| Compound | Space group | Theory | Remark | Energy of mixing from Sn2PtSe6 and Mo2PtSe6 in the C2/m structure [meV/atom] |
|---|---|---|---|---|
| tin molybdenum platinum selenide SnMoPtSe6 | #8 | vdW-DF2 | doubtful: it includes the strain energy of another functional's geometry | 59.79 |